DFT results

At the r2SCAN meta-GGA level, YZn3Si in I4mm shows a unit cell volume of 171.7 Å³ and a number of formula units Z of 2. At the HSE06 hybrid DFT level, Au<sub>6</sub>Si in R-3 shows a unit cell volume (hexagonal axes) of 362.9 Å³ and a number of formula units Z of 3.